A holmium atom occupying a strontium lattice site in monoclinic SrMoO$_4$ [P2$_1$/c] was studied in r2SCAN with HSE06 band edges, where its no-phonon line energy for hole trapping by the defect in charge state 0 equals 4.77 eV, its d$_{FC}$ (hole capture, initial charge state 0) equals 1.37 eV, its mean phonon energy ħω for hole capture at q = 0 equals 62 meV, its classical barrier ΔE$_b$ for non-radiative hole capture in the 0 charge state equals 2.10 eV, its PL peak position for radiative hole capture by the 0 charge state equals 3.40 eV and its PL FWHM (300 K, hole capture, initial charge 0) equals 0.75 eV.
Within r2SCAN+SOC, holes in InSbSe2 [R-3m] (remark: The undoped crystal's own electrons and holes change the coefficient by 10 μV/K or more up to 10²⁰ per cm³ at 300 K, up to 10²⁰ at 600 K and up to 10²⁰ at 900 K, and the second set's often at heavier doping and lower temperature too. Those values hang on the overlap, and on giving electrons and holes the same relaxation time. r2SCAN can close a real gap. HSE06 gives these bands no gap) is found to have a highest power factor normalised by the relaxation time at 300 K of 31 ×10¹⁰ W/(m K² s), a highest power factor normalised by the relaxation time at 600 K of 92 ×10¹⁰ W/(m K² s) and a highest power factor normalised by the relaxation time at 900 K of 140 ×10¹⁰ W/(m K² s).
monoclinic NbSI$_3$ [C2] was studied in r2SCAN+D4, where its calculated direct band gap equals 1.47 eV.
K2Sn(BO3)2 [R-3m] was studied in r2SCAN shifted to the HSE06 gap, where its long-wavelength index of refraction equals 1.65, its electronic dielectric constant equals 2.74, its optical constant n at 589 nm equals 1.67, its static electronic birefringence equals 0.056, its birefringence value (Δn) at λ = 589 nm equals 0.060 and its Abbe's number equals 63.
Within r²SCAN, Al2SiTe [I-42d] is found to have an enthalpy of formation of -0.20 eV atom⁻¹.
B8 BeTe (at 20 GPa) was studied in GGA-PBEsol, where its calculated band gap equals 0.00 eV. Measurements on BeTe (F-43m) at ambient pressure find a band gap of 2.8 eV.
Within r2SCAN shifted to the HSE06 gap, Ba2VO3(PO4) [Cm] is found to have a photon energy hν at the 1 per micron onset of direct absorption of 5.06 eV, a calculated E$_{onset}$ − E$_g$ of 0.13 eV, a photon energy hν at the 10 per micron onset of direct absorption of 5.34 eV, a direct contribution to the absorption coefficient at 589 nm of 0.00 per μm and a theoretical maximum power conversion efficiency of a 0.5 μm thick solar cell from direct absorption of 0.0 %.
monoclinic Y$_8$ZnAl$_2$ (100) [C2/m] (8.8 Å film) was studied in r²SCAN, where its electron work function equals 3.23 eV.
Within HSE, F-43m ZnTe(100) on I-42d CdSnP2(100), fit 3 (remark: not checked against measurements) is found to have a valence-band offset (ZnTe minus CdSnP$_2$) of 0.54 eV and a conduction-band offset (ZnTe minus CdSnP$_2$) of 1.38 eV.
Within r²SCAN, orthorhombic Ti$_3$C$_2$N [Immm] is found to have an average phonon frequency of the Ti atoms of 292 cm^-1, an average phonon frequency of the C atoms of 607 cm^-1 and an average phonon frequency of the N atoms of 519 cm^-1.
tetragonal Ta$_3$W$_2$Pd [P4/mmm] was studied in r²SCAN, where its cell volume per atom equals 16.8 Å³ per atom.
Ti(0001) on Pt2Si(101) (ThH2 structure) was studied in r2SCAN+rVV10, where its interlayer distance at the interface equals 1.97 angstrom.
tetragonal Ba$_4$PbTi$_2$SnO$_{12}$ [P4/mmm] was studied in r²SCAN, where its magnetic moment equals 0.00 μ_B/atom.
monoclinic La$_2$MoO$_6$ [P2$_1$/c] (at 300 K) was studied in r²SCAN, where its phonon frequency at 50% of cumulative κ$_{lat}$ (grain size 100 nm) equals 46 cm^-1 and its phonon frequency at 90% of cumulative κ$_{lat}$ (grain size 100 nm) equals 265 cm^-1.
tetragonal CuHg$_2$AlTe$_4$ [I$\bar{4}$] (temperature: 300) was studied in r2SCAN+rVV10, where its r2SCAN-BTE phonon thermal conductivity at 300 K, maximised over all directions equals 1.18 W m⁻¹ K⁻¹, its direction-averaged phonon thermal conductivity of the isotopically pure crystal at 300 K from the Boltzmann transport equation with r2SCAN equals 1.16 W m⁻¹ K⁻¹, its r2SCAN BTE 4ph share of heat-carrying phonon scattering at T = 300 K equals 29.6 %, its phonon MFP at 50% of cumulative κ$_L$ at 300 K from the Boltzmann transport equation with r2SCAN equals 68.8 nm, its a-axis lattice thermal conductivity at 300 K (r2SCAN, phonon BTE) equals 1.15 W m⁻¹ K⁻¹ and its lattice thermal cond. κ$_{latt}$ ∥ b (T = 300 K, r2SCAN, Boltzmann eq.) equals 1.15 W m⁻¹ K⁻¹.
cubic Ca$_3$Pd$_4$Ga$_4$ [I$\bar{4}$3m] was studied in r²SCAN, where its real part of the relative permittivity at 633 nm equals -11 and its imaginary part of the relative permittivity at 633 nm equals 7.9.
Within PBEsol+U, tetragonal BeZn$_4$S$_5$ [I$\bar{4}$m2] is found to have a calculated band gap of 2.93 eV.
Within r²SCAN, hexagonal Ni [P6$_3$/mmc] is found to have a logarithmic volume derivative of the magnetic moment of 0.54 and an incompressibility K of 199 GPa. When Ni (phase not stated) is measured, the bulk modulus is 190 GPa (single crystal, 298 K, cubic, derived from single-crystal elastic constants).
dolomite (CaMg(CO$_3$)$_2$) was studied in rVV10, where its calculated band gap equals 4.99 eV.
monoclinic La$_2$MgPdO$_6$ [P2$_1$/c] was studied in r²SCAN, where its first-order pressure coefficient of the electronic gap equals 21.9 meV/GPa, its calculated dE_g/d ln V equals -3.30 eV, its calculated rate of change of the minimum vertical gap with the natural logarithm of volume equals -3.56 eV and its incompressibility K equals 151 GPa.
Ta4Nb3Sn [P4/mmm] was studied in r²SCAN, where its EFG V$_{zz}$ (Ta) equals 9.67 ×10²¹ V/m², its Ta-site field-gradient asymmetry parameter equals 0.42, its magnitude of C$_Q$(Ta) equals 741 MHz, its highest ν$_{NQR}$(Ta) equals 156 MHz, its EFG V$_{zz}$ (Sn) equals 1.89 ×10²¹ V/m² and its Sn-site field-gradient asymmetry parameter equals 0.00.
orthorhombic Ti$_3$Cu$_3$Ga$_2$ [Pmmm] was studied in r²SCAN, where its real part of the relative permittivity at 633 nm equals -0.18 and its imaginary part of the relative permittivity at 633 nm equals 18.
A disordered solid solution of Zn$_{0.857}$Sn$_{0.143}$Se [F$\bar{4}$3m] was studied in r²SCAN (remark: The cell didn't keep the structure that is given, since its atoms moved up to 1.5 Å from their sites, so its values are those of a distorted form), where its enthalpy of formation equals -0.72 eV atom⁻¹.
N-type carriers in perovskite NaMgH$_3$ was studied in HSE06+SOC, where its absolute Seebeck coefficient S(T = 900 K) at doping level N = 1e+18 cm⁻³ equals -640 μV K⁻¹, its absolute Seebeck coefficient S(T = 900 K) at doping level N = 1e+19 cm⁻³ equals -444 μV K⁻¹, its absolute Seebeck coefficient S(T = 900 K) at doping level N = 1e+20 cm⁻³ equals -265 μV K⁻¹ and its absolute Seebeck coefficient S(T = 900 K) at doping level N = 1e+21 cm⁻³ equals -147 μV K⁻¹.
Within r2SCAN+rVV10, rhombohedral alumina(01$\bar{1}$2) grown on calcium pyrovanadate (100) is found to have a W$_{sep}$ of 1.43 J/m², a minimum atom–atom distance between film and substrate of 1.87 angstrom and an interface dipole Δ of 0.99 eV.
Within HSE06+SOC, BaAgScSe2S [Cmcm] is found to have a conductivity-to-relaxation-time ratio (undoped, a direction, 900 K) of 0.00011 ×10¹⁸ per Ω m s, an intrinsic b-axis conductivity per unit relaxation time (σ$_b$/τ) at T = 900 K of 4.1e-05 ×10¹⁸ per Ω m s and an intrinsic c-axis conductivity normalised by the relaxation time τ at 900 K of 3.8e-05 ×10¹⁸ per Ω m s.
Within GGA-PBEsol, orthorhombic WMo$_3$ [Immm] (on the lattice of TiMo3) is found to have an electron-phonon resistivity at 300 K of 5.3 micro-ohm cm.
Within r²SCAN, orthorhombic Ag$_2$FeGeSe$_4$ [Pmn2$_1$] (at 300 K) is found to have a κ$_L$,a of 1.1 W m⁻¹ K⁻¹, a lattice thermal conductivity along the b axis of 0.73 W m⁻¹ K⁻¹ and a c-axis lattice thermal conductivity of 0.99 W m⁻¹ K⁻¹.
Within r²SCAN, orthorhombic Ca$_5$Mg [Cmmm] is found to have an optical absorption per unit volume of a small spherical particle in water between 400 and 700 nm of 75 μm²/μm³ and an optical absorption per unit volume of a small spherical particle in water between 700 and 1350 nm of 5.2 μm²/μm³.
Within rVV10, triclinic C$_{50}$H$_{48}$N$_6$S$_2$ [P$\bar{1}$] is found to have a softest optical mode frequency at q = 0 (negative if unstable) of 35.70 cm^-1.
Within HSE, a europium atom occupying a lithium lattice site in orthorhombic Li$_4$GeO$_4$ [Cmcm] (site 8g at 0.15 0.27 0.25) is found to have a (+2/+1) defect level above the top of the valence band of 2.51 eV, a (+2/+1) defect level below the bottom of the conduction band of 3.68 eV, a (+1/-1) defect level above the top of the valence band of 4.91 eV and a (+1/-1) defect level below the bottom of the conduction band of 1.28 eV.
The (001) surface of Nb2Te [P4/nmm] was studied in r2SCAN+D4, where its electron work function equals 3.88 eV.